Calculated properties

1. calcite-type magnesium carbonate: r2SCAN+U unit cell volume (hexagonal axes) 278.4 Å³, number of formula units Z 6, volume per atom 9.280 Å³
2. In (space group I4/mmm): HSE06 conventional cell volume 53.27 Å³, number of atoms in the cell 2, volume per atom 26.64 Å³
3. K2Mn2PAs (space group P4mm): MACE-MPA-0 (machine-learned potential) (remark: doubtful: it relaxed to a cell whose proportions differ from the given one's by over 8%) volume of the unit cell (6 atoms) 161.6 Å³, volume per atom 26.93 Å³
4. Y3In3Se2S4 (space group P1): r2SCAN (remark: doubtful: this method may have relaxed the cell to another structure than the given one) volume of the conventional unit cell 338.4 Å³, number of atoms in the cell 12
5. WMoRu5Ag (space group Amm2): r2SCAN unit cell volume 229.1 Å³, number of atoms in the cell 16
6. Ga8Al2As3PSb6 (space group P1): PET-MAD-S 1.6+D3(BJ) (machine-learned potential) unit-cell volume 513.1 Å³, number of formula units Z 1, volume per atom 25.66 Å³
7. Si2Se (space group Ama2): r2SCAN volume of the conventional unit cell 261.8 Å³, number of atoms in the cell 12
8. alpha-quartz GeO2 (space group P3221): MACE-MPA-0 (machine-learned potential) cell volume (Z = 3) 129.3 Å³